With HSE06+BSE, we obtain for orthorhombic magnesium silicon nitride (Pna2_1) (-0.8% biaxial strain in the (001) plane) a refractive index at 589 nm with excitons of 2.140.